orthorhombic Cr₆MoV₅ in No. 65 was studied in DFT (r2SCAN), where its plasma energy equals 5.28 eV, its RMS Fermi velocity equals 4.02 ×10⁵ m/s, its resistivity–mean free path product (ρλ) equals 7.98 ×10⁻¹⁶ Ω m², its lowest free-carrier plasma energy equals 4.89 eV, its maximum plasma energy ħω_p equals 5.87 eV and its ρ × λ (best axis) equals 6.49 ×10⁻¹⁶ Ω m². Within DFT (r2SCAN), monoclinic CuLi₃P₃ in No. 12 is found to have a plasma energy of 3.25 eV, an RMS Fermi velocity of 5.81 ×10⁵ m/s, a resistivity–mean free path product (ρλ) of 27.7 ×10⁻¹⁶ Ω m², a lowest free-carrier plasma energy of 1.80 eV, a maximum plasma energy ħω_p of 4.33 eV and a ρ × λ (best axis) of 16.2 ×10⁻¹⁶ Ω m². tetragonal RuMg₂LaBa in No. 123 was studied in DFT (r2SCAN), where its plasma energy equals 4.20 eV, its RMS Fermi velocity equals 5.12 ×10⁵ m/s, its resistivity–mean free path product (ρλ) equals 15.0 ×10⁻¹⁶ Ω m², its lowest free-carrier plasma energy equals 3.65 eV, its maximum plasma energy ħω_p equals 5.13 eV and its ρ × λ (best axis) equals 10.4 ×10⁻¹⁶ Ω m². tetragonal AlDy₂Ge₂ in No. 127 was studied in DFT (r2SCAN), where its plasma energy equals 3.21 eV, its RMS Fermi velocity equals 4.94 ×10⁵ m/s, its resistivity–mean free path product (ρλ) equals 25.4 ×10⁻¹⁶ Ω m², its lowest free-carrier plasma energy equals 2.89 eV, its maximum plasma energy ħω_p equals 3.76 eV and its ρ × λ (best axis) equals 18.5 ×10⁻¹⁶ Ω m². Within DFT (r2SCAN), tetragonal RhCoLaSi₂ in No. 119 is found to have a plasma energy of 3.56 eV, an RMS Fermi velocity of 3.94 ×10⁵ m/s, a resistivity–mean free path product (ρλ) of 16.1 ×10⁻¹⁶ Ω m², a lowest free-carrier plasma energy of 3.28 eV, a maximum plasma energy ħω_p of 4.05 eV and a ρ × λ (best axis) of 13.0 ×10⁻¹⁶ Ω m². orthorhombic Ga₃La₃Si in No. 44 was studied in DFT (r2SCAN), where its plasma energy equals 2.58 eV, its RMS Fermi velocity equals 3.23 ×10⁵ m/s, its resistivity–mean free path product (ρλ) equals 25.4 ×10⁻¹⁶ Ω m², its lowest free-carrier plasma energy equals 1.74 eV, its maximum plasma energy ħω_p equals 3.50 eV and its ρ × λ (best axis) equals 14.0 ×10⁻¹⁶ Ω m². monoclinic ZrHfSc₂N₄ in No. 10 was studied in DFT (r2SCAN), where its plasma energy equals 6.29 eV, its RMS Fermi velocity equals 8.77 ×10⁵ m/s, its resistivity–mean free path product (ρλ) equals 11.3 ×10⁻¹⁶ Ω m², its lowest free-carrier plasma energy equals 6.20 eV, its maximum plasma energy ħω_p equals 6.45 eV and its ρ × λ (best axis) equals 10.8 ×10⁻¹⁶ Ω m². Within DFT (r2SCAN), rhombohedral CuNi₂La in No. 160 is found to have a plasma energy of 4.15 eV, an RMS Fermi velocity of 4.13 ×10⁵ m/s, a resistivity–mean free path product (ρλ) of 12.1 ×10⁻¹⁶ Ω m², a lowest free-carrier plasma energy of 3.06 eV, a maximum plasma energy ħω_p of 4.60 eV and a ρ × λ (best axis) of 9.86 ×10⁻¹⁶ Ω m². Within DFT (r2SCAN), tetragonal Zn₂Rh₂Ca in No. 127 is found to have a plasma energy of 3.87 eV, an RMS Fermi velocity of 5.20 ×10⁵ m/s, a resistivity–mean free path product (ρλ) of 17.7 ×10⁻¹⁶ Ω m², a lowest free-carrier plasma energy of 3.52 eV, a maximum plasma energy ħω_p of 4.48 eV and a ρ × λ (best axis) of 13.7 ×10⁻¹⁶ Ω m². Within DFT (r2SCAN), orthorhombic Al₁₁Ta₄Ti₉ in No. 65 is found to have a plasma energy of 2.83 eV, an RMS Fermi velocity of 3.09 ×10⁵ m/s, a resistivity–mean free path product (ρλ) of 20.8 ×10⁻¹⁶ Ω m², a lowest free-carrier plasma energy of 2.51 eV, a maximum plasma energy ħω_p of 3.32 eV and a ρ × λ (best axis) of 15.5 ×10⁻¹⁶ Ω m². rhombohedral Co₂Fe₇Zr₃ in No. 166 was studied in DFT (r2SCAN), where its plasma energy equals 2.72 eV, its RMS Fermi velocity equals 2.25 ×10⁵ m/s, its resistivity–mean free path product (ρλ) equals 18.9 ×10⁻¹⁶ Ω m², its lowest free-carrier plasma energy equals 2.60 eV, its maximum plasma energy ħω_p equals 2.96 eV and its ρ × λ (best axis) equals 18.3 ×10⁻¹⁶ Ω m². Within DFT (r2SCAN), monoclinic Ga₃Rh₂Sr₂ in No. 12 is found to have a plasma energy of 3.34 eV, an RMS Fermi velocity of 4.90 ×10⁵ m/s, a resistivity–mean free path product (ρλ) of 23.1 ×10⁻¹⁶ Ω m², a lowest free-carrier plasma energy of 2.75 eV, a maximum plasma energy ħω_p of 4.05 eV and a ρ × λ (best axis) of 17.2 ×10⁻¹⁶ Ω m². Within DFT (r2SCAN), hexagonal Ti₄AlC₂Bi in No. 187 is found to have a plasma energy of 4.09 eV, an RMS Fermi velocity of 4.97 ×10⁵ m/s, a resistivity–mean free path product (ρλ) of 15.5 ×10⁻¹⁶ Ω m², a lowest free-carrier plasma energy of 1.91 eV, a maximum plasma energy ħω_p of 4.82 eV and a ρ × λ (best axis) of 11.4 ×10⁻¹⁶ Ω m². Na2Cu2UTe4 in C2/m was studied in r²SCAN+rVV10, where its plasma energy equals 1.21 eV, its RMS Fermi velocity equals 2.22 ×10⁵ m/s, its resistivity–mean free path product (ρλ) equals 117 ×10⁻¹⁶ Ω m², its lowest free-carrier plasma energy equals 0.12 eV, its maximum plasma energy ħω_p equals 2.08 eV and its ρ × λ (best axis) equals 42.4 ×10⁻¹⁶ Ω m². Within DFT (r2SCAN), Y6Ni2Te in Immm is found to have a plasma energy of 1.54 eV, an RMS Fermi velocity of 1.77 ×10⁵ m/s, a resistivity–mean free path product (ρλ) of 39.5 ×10⁻¹⁶ Ω m², a lowest free-carrier plasma energy of 1.27 eV, a maximum plasma energy ħω_p of 1.68 eV and a ρ × λ (best axis) of 33.8 ×10⁻¹⁶ Ω m². Within DFT (r2SCAN), tetragonal Zn₂Ir₂LaB in No. 123 is found to have a plasma energy of 2.80 eV, an RMS Fermi velocity of 5.15 ×10⁵ m/s, a resistivity–mean free path product (ρλ) of 34.1 ×10⁻¹⁶ Ω m², a lowest free-carrier plasma energy of 2.66 eV, a maximum plasma energy ħω_p of 3.05 eV and a ρ × λ (best axis) of 30.4 ×10⁻¹⁶ Ω m². Within DFT (r2SCAN), tetragonal Ru₂TmGe₂ in No. 139 is found to have a plasma energy of 4.35 eV, an RMS Fermi velocity of 5.52 ×10⁵ m/s, a resistivity–mean free path product (ρλ) of 15.0 ×10⁻¹⁶ Ω m², a lowest free-carrier plasma energy of 3.82 eV, a maximum plasma energy ħω_p of 5.25 eV and a ρ × λ (best axis) of 10.6 ×10⁻¹⁶ Ω m². tetragonal Ga₄AuNi₅ in No. 123 was studied in DFT (r2SCAN), where its plasma energy equals 6.15 eV, its RMS Fermi velocity equals 6.32 ×10⁵ m/s, its resistivity–mean free path product (ρλ) equals 8.46 ×10⁻¹⁶ Ω m², its lowest free-carrier plasma energy equals 5.70 eV, its maximum plasma energy ħω_p equals 6.37 eV and its ρ × λ (best axis) equals 7.78 ×10⁻¹⁶ Ω m². monoclinic Al₇Rh₂Mg₃ in No. 15 was studied in DFT (r2SCAN), where its plasma energy equals 3.39 eV, its RMS Fermi velocity equals 5.12 ×10⁵ m/s, its resistivity–mean free path product (ρλ) equals 23.5 ×10⁻¹⁶ Ω m², its lowest free-carrier plasma energy equals 2.90 eV, its maximum plasma energy ħω_p equals 3.85 eV and its ρ × λ (best axis) equals 19.9 ×10⁻¹⁶ Ω m². Within DFT (r2SCAN), monoclinic SnVNi₂ in No. 12 is found to have a plasma energy of 2.07 eV, an RMS Fermi velocity of 1.97 ×10⁵ m/s, a resistivity–mean free path product (ρλ) of 24.3 ×10⁻¹⁶ Ω m², a lowest free-carrier plasma energy of 1.41 eV, a maximum plasma energy ħω_p of 2.54 eV and a ρ × λ (best axis) of 16.6 ×10⁻¹⁶ Ω m². orthorhombic SnScBa₂Te₅ in No. 36 was studied in r²SCAN+rVV10, where its plasma energy equals 2.08 eV, its RMS Fermi velocity equals 4.37 ×10⁵ m/s, its resistivity–mean free path product (ρλ) equals 57.0 ×10⁻¹⁶ Ω m², its lowest free-carrier plasma energy equals 0.19 eV, its maximum plasma energy ħω_p equals 3.02 eV and its ρ × λ (best axis) equals 30.1 ×10⁻¹⁶ Ω m². Zr4CAs2N in P-3m1 was studied in DFT (r2SCAN), where its plasma energy equals 3.67 eV, its RMS Fermi velocity equals 4.77 ×10⁵ m/s, its resistivity–mean free path product (ρλ) equals 18.0 ×10⁻¹⁶ Ω m², its lowest free-carrier plasma energy equals 2.55 eV, its maximum plasma energy ħω_p equals 4.11 eV and its ρ × λ (best axis) equals 14.7 ×10⁻¹⁶ Ω m². tetragonal AgZr₂ScN in No. 123 was studied in DFT (r2SCAN), where its plasma energy equals 3.38 eV, its RMS Fermi velocity equals 4.06 ×10⁵ m/s, its resistivity–mean free path product (ρλ) equals 18.5 ×10⁻¹⁶ Ω m², its lowest free-carrier plasma energy equals 2.69 eV, its maximum plasma energy ħω_p equals 3.68 eV and its ρ × λ (best axis) equals 16.3 ×10⁻¹⁶ Ω m². orthorhombic Au₂IrLa₅N in No. 36 was studied in DFT (r2SCAN), where its plasma energy equals 1.74 eV, its RMS Fermi velocity equals 2.15 ×10⁵ m/s, its resistivity–mean free path product (ρλ) equals 39.6 ×10⁻¹⁶ Ω m², its lowest free-carrier plasma energy equals 1.38 eV, its maximum plasma energy ħω_p equals 2.02 eV and its ρ × λ (best axis) equals 31.2 ×10⁻¹⁶ Ω m².